We ran r2SCAN meta-GGA on cubic FeRhSb (F-43m, No. 216) and found that its magnetic moment is 1.32 μB per atom.
When AsPS3 (R3m) is calculated with r2SCAN+rVV10, the magnetic moment is 0.00 μB per atom.
We ran r2SCAN meta-GGA on tetragonal URh2GaSi (P4/nmm, No. 129) and found that its magnetic moment is 0.00 μB per atom.
When A15 Nb3Te is calculated with r2SCAN+rVV10, the magnetic moment is 0.00 μB per atom.
We ran r2SCAN meta-GGA on cubic YRh2In (Fm-3m, No. 225) and found that its magnetic moment is 0.00 μB per atom.
We ran r2SCAN meta-GGA on tetragonal Na2Hf2Bi2O (I4/mmm, No. 139) and found that its magnetic moment is 0.00 μB per atom.
When hexagonal LaB2 (P6/mmm, No. 191) is calculated with DFT (PBEsol), the magnetic moment is 0.00 μB per atom.
When hexagonal Li4CuBeGe2 (P-6m2, No. 187) is calculated with r2SCAN meta-GGA, the magnetic moment is 0.00 μB per atom.
We ran r2SCAN meta-GGA on tetragonal V2OS2 (I4/mmm, No. 139) and found that its magnetic moment is 0.00 μB per atom.
When trigonal TaNbSe2Cl2 (P3m1, No. 156) is calculated with optB86b-vdW, the magnetic moment is 0.00 μB per atom.
We ran DFT (PBE) on hexagonal NbO (P-62m, No. 189) and found that its magnetic moment is 0.00 μB per atom.
We ran r2SCAN meta-GGA on orthorhombic ordered Zr0.25Ti0.75Si2 (Pmm2, No. 25) and found that its magnetic moment is 0.00 μB per atom.
When CdNi(CN)2 (P31m) is calculated with r2SCAN+rVV10, the magnetic moment is 0.00 μB per atom.
We ran r2SCAN+U on triclinic MnCrI4 (P-1, No. 2) and found that its magnetic moment is 0.00 μB per atom.
We ran r2SCAN+rVV10 on rhombohedral Ta3WSe4S4 (R3m, No. 160) and found that its magnetic moment is 0.05 μB per atom.
We ran r2SCAN meta-GGA on tetragonal VOF (P41212, No. 92) and found that its magnetic moment is 0.67 μB per atom.
When hexagonal NaSrBr3 (P63mc, No. 186) is calculated with DFT (PBEsol), the magnetic moment is 0.00 μB per atom.
When orthorhombic BaZrSe3 (Cmc21, No. 36) is calculated with r2SCAN+rVV10, the magnetic moment is 0.00 μB per atom.
When orthorhombic ZrReTc (Imma, No. 74) is calculated with r2SCAN meta-GGA, the magnetic moment is 0.00 μB per atom.
When orthorhombic Na4Si5O12 (Ima2, No. 46) is calculated with r2SCAN+rVV10, the magnetic moment is 0.00 μB per atom.
When MnSO4 (I41/a) is calculated with r2SCAN+U, the magnetic moment is 0.00 μB per atom.
We ran DFT (PBE) on orthorhombic LaRhGa (Pnma, No. 62) and found that its magnetic moment is 0.00 μB per atom.
When tetragonal Mg2NiH4 (I-42m, No. 121) is calculated with r2SCAN+rVV10, the magnetic moment is 0.00 μB per atom.
When ScNb3C4 (P4/mmm) is calculated with r2SCAN+rVV10, the magnetic moment is 0.00 μB per atom.